DFT results

HSE06 run on K2WBr4Cl2 (space group C2/m) finished: largest unsigned sphere-projected magnetic moment among tungsten sites = 1.21 Bohr magnetons